Computed values

potassium indium fluoride K₃InF₇ in Cm, monoclinic
functional: DFT-r2SCAN
E_hull: 38 meV/atom
atomisation energy per atom: 3.70 eV per atom
density ρ: 3.23 g/cm³